LaCuOS [P4/nmm, No. 129], temperature: 300, bands: hse06, carriers: holes, doping: 19 by AMSET (r2SCAN's bands fitted to HSE06's, with spin-orbit coupling) → μh (AMSET, 300 K, second-best axis) 19 cm²/(V s), relative contribution of polar optical phonons to hole scattering in the pure crystal at 300 K 98 %, intrinsic hole–polar-phonon scattering rate at 300 K 120.7 per ps, Seebeck coefficient calculated with AMSET at 300 K and a hole concentration of 10¹⁹ cm⁻³ 353 μV K⁻¹